r2SCAN+rVV10 gives Sb3Te (space group R-3m) a Fermi-level DOS including spin-orbit effects of 0.55 per eV per atom.

r2SCAN predicts that Pt3Ga2As (space group Cmcm) has a Pt 5d electron count per atom (filled states) of 8.9, a Pt 5d-band center vs. E_F (occupied states) of -3.89 eV, a Ga 4s electron count per atom (filled states) of 1.2, a Ga 4s-band center vs. E_F (occupied states) of -6.96 eV, a Ga 4p electron count per atom (filled states) of 2.0 and a Ga 4p-band center vs. E_F (occupied states) of -4.18 eV.

r2SCAN with HSE06 band edges gives a fluorine substitutional on oxygen in Al7GaO12 (space group R-3, #148) (Wyckoff position 18f (0.0, 0.16, 0.25), at the chemical potential limit most favorable to the defect) (remark: further charges may be stable) a defect formation energy E^f for a mid-gap Fermi level of 0.79 eV.

r2SCAN predicts that Al4AgLa2Si3 (space group P-4m2, #115) has a ρλ figure of merit along the worst transport axis of 22.3 ×10⁻¹⁶ Ω m².

r2SCAN+rVV10 gives K2TlRhBr6 (space group R-3) an average volume per atom of 31.9 Å³/atom.

r2SCAN+rVV10 predicts that SiSe (space group Cmc21) has a F_vib including zero-point energy at 50 K of 45 meV/atom, a F_vib including zero-point energy at 100 K of 41 meV/atom, a F_vib including zero-point energy at 200 K of 23 meV/atom, a F_vib including zero-point energy at 298 K of -4 meV/atom, a F_vib including zero-point energy at 600 K of -125 meV/atom and a F_vib including zero-point energy at 1000 K of -344 meV/atom.

r2SCAN predicts that BaAlGe (space group P-6m2) has a shear modulus μ of 38 GPa and a modulus of elasticity in tension of 90 GPa.

r2SCAN predicts that BiMgCa2N (space group P4/mmm, #123) has an average on-site harmonic force constant for calcium of 96 N/m, an average on-site harmonic force constant for magnesium of 77 N/m, an average on-site harmonic force constant for bismuth of 83 N/m and an average on-site harmonic force constant for nitrogen of 117 N/m.

PBEsol+SOC gives Pt2Ge (space group I4/mmm, #139) a T_c (μ* = 0.10) of 0.00 K and a T_c (μ* = 0.16) of 0.00 K.

r2SCAN+rVV10 predicts that Hf2Se3S (space group P-3m1, #164) has an upper limit of the phonon spectrum of 297 cm-1, a highest LO phonon frequency at Γ of 297 cm-1, a phonon band center of 158 cm-1, a Debye temperature from the mean phonon frequency of 304 K, a max. phononic bandgap width of 0 cm-1 and a ZPE of 29.4 meV/atom.

r2SCAN predicts that Al9Co2 (space group P2_1/c, #14) (temperature: 300 K) has a median mean free path of heat carriers of 40 nm, a median speed of heat-carrying phonons of 4.2 km s⁻¹ and a median relaxation time τ of the heat carriers of 7.5 ps.

r2SCAN predicts that La2AgZn4In3 (space group P-4m2) has a La 5d partial density of states at the Fermi level per eV per La atom of 0.83, a La 4f partial density of states at the Fermi level per eV per La atom of 0.085, an Ag 4d partial density of states at the Fermi level per eV per Ag atom of 0.051, a Zn 3d partial density of states at the Fermi level per eV per Zn atom of 0.009, an In 5s partial density of states at the Fermi level per eV per In atom of 0.024 and an In 5p partial density of states at the Fermi level per eV per In atom of 0.34.

r2SCAN+rVV10 shifted to the HSE06 gap gives C8H10N8O4Zn2 (space group C2/c, #15) a n(589 nm) at 3° from c of 1.51, a refractive index along the b axis at 589 nm of 1.58 and a refractive index at 589 nm nearly normal to the bc plane of 1.66.

HSE06 gives InAu3Sb (space group P-6m2, #187) a calculated band-gap energy of 0.00 eV.

r2SCAN gives the (100) Al8Mn4Ca surface (space group I4/mmm, #139) (Al termination above Al and 4 Mn) an electron work function of 4.43 eV.

rVV10 gives a free-standing 2D crystal of astatine (space group Cmce, #64) (1-layer-thick film) a cleaving energy of 0.29 J/m^2.

HSE06 gives the (100) Ni4Co3Mo surface (space group I4/mmm, #139) (8.7 Å thick layer) a N(E) within ~0.2 eV of E_F of 0.241 states/eV per atom, a degree of spin polarisation around E_F of 0.04 % and a largest local spin magnetic moment μ_spin of 2.245 Bohr magnetons.

r2SCAN gives AcSb (space group Fm-3m) a density of 7.35 g/cm³, a formation energy with respect to competing phases of -356 meV/atom and a cohesive energy of 4.55 eV atom⁻¹.

r2SCAN+rVV10 predicts that C6H6CdN10O2S (space group P-1, #2) has a Cd-site V_zz of 3.78 ×10²¹ V/m², a η_Q(Cd) of 0.62, a S-site V_zz of -7.67 ×10²¹ V/m², a η_Q(S) of 0.37, a magnitude of C_Q(S) of 12.9 MHz and a highest zero-field quadrupole resonance frequency of the S nuclei of 6.58 MHz.

DD-RSH-CAM predicts that a nitrogen substitutional on oxygen in Sr3Ge2B6O16 (space group P-1, #2) (site multiplicity 2, Wyckoff letter i, coordinates 0.29, 0.96, 0.69) has a trap level E_t − E_v (+/0) of 2.66 eV, a trap depth E_c − E_t (+/0) of 6.29 eV, a trap level E_t − E_v (0/-) of 4.23 eV and a trap depth E_c − E_t (0/-) of 4.72 eV.

r2SCAN predicts that AgInCr2O8·2H2O (space group P-1) has an Ag 4d electron count per atom (filled states) of 9.8, a DOS-weighted average of E − E_VBM over occupied Ag 4d states of -1.37 eV, an In 5s electron count per atom (filled states) of 0.5, a DOS-weighted average of E − E_VBM over occupied In 5s states of -7.06 eV, an In 5p electron count per atom (filled states) of 0.7 and a DOS-weighted average of E − E_VBM over occupied In 5p states of -5.19 eV.

r2SCAN+rVV10 predicts that a tetragonal NiSi3P4(100)/tetragonal Ba4Sb2O(001) junction has a separation work of 0.96 J/m^2, a minimum distance across the interface d_min of 2.60 Å and an interface dipole barrier of 2.08 eV.

HSE06 gives Ba2ZrPdO6 (space group Fm-3m) an enthalpy of formation of -2.43 eV atom⁻¹.

r2SCAN with HSE06 band edges gives Mg on Cu's site in BaCu2Se2 (space group Pnma) (site 4c at 0.06 0.25 0.89, in the growth that favours it most) (remark: further charges may be stable) a formation energy at the VBM for charge state +1 of 0.62 eV and a formation energy at the VBM for charge state 0 of 2.29 eV.